First-principles data

## MnAs2S4 (C2/m, monoclinic)
HSE results
calculated Eg^dir: 1.72 eV

## B4NAs3 (Pmm2, orthorhombic)
GGA-PBEsol results
lowest Γ-point phonon frequency excluding acoustic modes (imaginary reported as negative): -203.4 cm-1

## LiSmSn2 (Cmcm, orthorhombic)
r²SCAN results
Im ε_inter at ħω = 3 eV: 17
Im ε_inter at ħω = 5 eV: 8.1

## V4AgTe8 (F-43m, cubic), (001) slab, film thickness 5.4 Å
r²SCAN results
magnetization M: 0.46 μB per atom